Calculated properties

At the r2SCAN + spin-orbit coupling level, electron carriers in GeSb4S7 [P2_1/m] shows a (PF/τ)_max (300 K) of 5.0 ×10¹⁰ W/(m K² s), a (PF/τ)_max (600 K) of 9.9 ×10¹⁰ W/(m K² s) and a (PF/τ)_max (900 K) of 15 ×10¹⁰ W/(m K² s).
At the r²SCAN level, Sn2Ge3S2Te3 [Cm] (-0.5% uniaxial strain parallel to [100]) shows a wavenumber of the lowest-lying optical phonon at the Brillouin zone centre (negative if imaginary) of 33.22 cm^-1.
According to r²SCAN, CaIn2As2O7 [R32] (remark: has imaginary modes; without LO-TO splitting) has a maximum zone-center phonon frequency (no LO-TO splitting) of 860 cm^-1.
According to r2SCAN+rVV10, Ti2AlN(0001) (P6_3/mmc)/Ba4Ta2O9(0001) (P6_3/m) (remark: this method failed a lab check: work of separation) has a work per unit area to separate the interface into two free surfaces of 0.26 J/m2.
According to r2SCAN+rVV10, RaMn2As2 (radium manganese arsenide) [I4/mmm] has a zz component of the Ra electric-field-gradient tensor in its principal axis system of -11.2 ×10²¹ V/m², an EFG asymmetry parameter η at the Ra site of 0.00, a zz component of the Mn electric-field-gradient tensor in its principal axis system of 2.24 ×10²¹ V/m², an EFG asymmetry parameter η at the Mn site of 0.00, an unsigned quadrupole coupling constant (QCC) of Mn of 17.9 MHz and a highest nuclear quadrupole resonance frequency of manganese of 5.36 MHz.
According to r²SCAN, Ba2LaNbO6 (barium lanthanum niobium oxide) [R-3] (ε_biax = -0.8% in the (0001) plane) has a wavenumber of the lowest-lying optical phonon at the Brillouin zone centre (negative if imaginary) of -31.01 cm^-1, a relative permittivity εr (electronic contribution, averaged over directions) of 4.488, a n∞ (orientational average) of 2.119 and an extraordinary minus ordinary refractive index of -0.024.
According to r²SCAN, K2Tl3NpO6 (potassium thallium neptunium oxide) [C2/m] has an energy separation between the two highest valence bands of 0.58 eV.
According to r2SCAN + spin-orbit coupling, Ag2Mn2InS6 (silver manganese indium sulfide) [C2/m] has a magneto-crystalline anisotropy energy density K_MCA of 0.092 MJ/m³, a magnetic anisotropy ΔE of 0.061 meV per magnetic atom, a μ₀H_a of 0.60 T, a magnetic hardness parameter of 0.88, a theoretical (BH)_max of 29 kJ/m³ and a magnetic polarization J (spin only) of 0.38 T.
At the r²SCAN level, ZrMoGe2Si2 [C2/m] shows a DOS near EF (about ±0.2 eV) of 0.303 states/eV per atom, an intraband plasma frequency ωp (isotropic average) of 4.828 eV and a ρ × λ (directional average) of 15.90 10⁻¹⁶ Ω m².
According to r²SCAN, Na3Ca2US6 [C2/m] has an n-type DOS effective mass of 16 m_e, a CB effective density of states at 300 K of 1.6e+21 per cm³, an E(next same-spin CB) − E(lowest CB) of 0.01 eV, a density-of-states mass md* for holes of 25 m_e, a hole effective density of states (Nv) at 300 K of 3.2e+21 per cm³ and a ΔE to next VB (same spin) of 0.63 eV.
According to r²SCAN, the V-Rh-Pd compound V2RhPd [P4/mmm] has a mean Bader charge on vanadium atoms of 0.99 e, a mean Bader charge on rhodium atoms of -1.00 e and a mean Bader charge on palladium atoms of -0.99 e.
At the r²SCAN level, Sr2SnF8 [Cm] shows a calculated band gap Eg of 5.31 eV.
According to r2SCAN+rVV10, the (112) facet of Rb2ZnSiO4 [I-4] has a surface energy per unit area of 0.83 J/m2.
At the r2SCAN+rVV10 level, C6H6NNaO3S [P2_1/c] shows a ΔEf of -0.52 eV per atom.
According to r2SCAN+U+rVV10 and HSE06, Rb2WCl6 [C2/m] has a highest polar longitudinal optical phonon frequency of 335 cm^-1.
At the r²SCAN level, the La-Cu-In compound La3Cu2In9 [Immm] shows a mean La Bader volume of 25.0 Å^3, a mean Cu Bader volume of 18.5 Å^3 and a mean In Bader volume of 26.1 Å^3.
According to PBEsol, the Zr-Rh-Fe-Ni compound Zr8Rh2FeNi [P42_12] has a DOS near EF (about ±0.4 eV) of 1.231 states/eV per atom.
At the r2SCAN+U level, Sr3FeRhO6 (strontium iron rhodium oxide) [R-3c] (temperature: 300 K) shows a wavenumber below which vibrational modes carry 50% of the heat current of 78 cm^-1 and a wavenumber below which vibrational modes carry 90% of the heat current of 237 cm^-1.
According to PBEsol, Zr5In2B8 (zirconium indium boride) [P-6m2] has an elastic shear modulus of 77 GPa and a Young modulus of 201 GPa.
According to r2SCAN+rVV10 shifted to the HSE06 gap, C14H19NO4S [P21] has a lowest photon energy with direct absorption coefficient α_dir ≥ 1 μm⁻¹ of 4.93 eV, a calculated excess of the optical onset over the energy gap of 0.06 eV, a lowest photon energy with direct absorption coefficient α_dir ≥ 10 μm⁻¹ of 5.54 eV, an optical absorption coefficient for vertical transitions at a wavelength of 589 nm of 0.00 per μm and a photovoltaic efficiency limit of a 0.5 μm film from direct optical transitions of 0.0 %.
According to r²SCAN, MnVO3-II (remark: without scattering by electrons or spins) has a κL along a at 300 K (BTE, r2SCAN) of 4.37 W/(m·K), a b-axis κl at T = 300 K obtained by solving the BTE with the r²SCAN functional of 4.67 W/(m·K), a lattice thermal conductivity κL in the c direction at 300 K from the phonon BTE with the r2SCAN functional of 3.78 W/(m·K), a κL (avg., isotopically pure, 300 K, r2SCAN-BTE) of 4.27 W/(m·K) and a LTC in the direction of easiest heat flow at 300 K from the phonon Boltzmann equation at the r2SCAN level of 4.67 W/(m·K).
According to r2SCAN+U+rVV10 shifted to the HSE06 gap, low-temperature CrI3 has a refractive index for 589 nm light polarised normal to the c axis of 3.54 and an index of refraction for c-polarized light (589 nm) of 3.23.
At the r²SCAN level, Y5ZrAs6 (yttrium zirconium arsenide) [C2/m] shows an elastic shear modulus of 61.7 GPa, a Young modulus of 150 GPa, a Poisson ratio of 0.22, a theoretical density of 5.74 g/cm3, a modulus of hydrostatic compression of 88.8 GPa and a Ranganathan–Ostoja-Starzewski anisotropy index of 0.52.
According to r²SCAN, Sc3CoP2 (scandium cobalt phosphide) [Pnma] (remark: metallic, and in good metals electrons carry most of the heat) has a Pugh ratio (K/G) of 1.59, a P-wave velocity VP of 7.09 km/s, a transverse sound velocity of 4.15 km/s, a mean sound velocity vm of 4.60 km/s, a Debye temperature of 536 K and a minimum lattice thermal conductivity κ_min of 1.3 W/(m·K).